crystal, space group, theory, remark, result
CeCuOSe, "P4/nmm, No. 129", r2SCAN, -, hull distance 45 meV/atom; E_coh 5.48 eV per atom; crystallographic density Dx 7.00 g/cc
PtSi(100) [Pnma]/NdS2(100) [P2_1/c], -, r2SCAN+rVV10, this method failed a lab check: work of separation, W_sep 1.05 J/m2
C8H10ClNO3, P-1, r2SCAN+rVV10, -, pressure derivative of the band gap 48.6 meV/GPa; calculated derivative of the band gap with respect to ln V -0.73 eV; calculated hydrostatic deformation potential of the lowest direct gap (dE/d ln V) -0.38 eV; hydrostatic bulk modulus 15.0 GPa
GaHCl2, "C2/c, No. 15", r2SCAN+rVV10, -, B/G 2.07; longitudinal acoustic velocity 2.39 km/s; vt 1.30 km/s; mean sound speed 1.45 km/s; Debye temperature 155 K; minimum phonon thermal conductivity 0.36 W/m-K
CaInSe2, "Fd-3m, No. 227", r2SCAN+rVV10, -, crystallographic density Dx 5.02 g/cc; formation energy with respect to competing phases 197 meV/atom; E_coh 3.86 eV per atom; density of states at the Fermi level 0.58 per eV per atom
CaLaIn2, P4/mmm, r2SCAN, -, bare intraband plasma frequency ħω_p 4.22 eV; smallest principal value of unscreened ħω_p 4.14 eV; energy of the lowest-lying plasmon 10.26 eV; localised surface plasmon Q factor (−ε1/ε2) for 633 nm light 0.32; solar absorptance of an opaque sample 39 %; T_lum (film thickness 10 nm) 23 %
La3Ag4Au2, "C2/m, No. 12", r2SCAN, -, Au 5d orbital occupancy per atom 9.6; mean energy of the filled gold 5d states measured from the Fermi level -4.74 eV
RbCr2OsO6, "P6_322, No. 182", r2SCAN with spin-orbit coupling in second variation, -, orbital contribution μL to the moment of the most magnetic atom in r²SCAN -0.025 μ_B
PdGeTe, "Pmn2_1, No. 31", PBEsol, -, aggregate compressional wave velocity VP 4.240 km/s; transverse elastic wave velocity in the polycrystal 2.029 km/s; elastic-constant Debye temperature TD 245.2 K
Zr10Bi3Sb3, "P-62m, No. 189", r2SCAN, -, average Bader charge of Zr 0.98 e; average Bader charge of Bi -1.54 e; average Bader charge of Sb -1.71 e
ordered BiOI0.75Cl0.25, "Amm2, No. 38", r2SCAN+rVV10, -, electron band mass 0.36 m_0
double perovskite La2FeCrO6, "P2_1/c, No. 14", "HSE06 (on a learned potential's structures, which DFT didn't relax again where its forces were small, with any size correction from that potential's own relaxations, and in HSE06's lattice)", -, copper interstitial migration energy along the most favorable pathway (HSE06) 0.737 eV